Computed values

Q: What does rev-vdW-DF2 give for Ru?
A: The unit cell volume (2 atoms) is 27.16 Å³.

Q: What does PBE give for Lu5Mn6Co13 (R-3m, No. 166)?
A: The unit cell volume (hexagonal axes) is 996.5 Å³ and the number of formula units Z is 3.